Crystal	Space group	Method	Absorption of a small sphere in water (400 to 700 nm) [μm²/μm³]	Absorption of a small sphere in water (700 to 1350 nm) [μm²/μm³]
RhSb3	#204	r²SCAN	7.4	0.91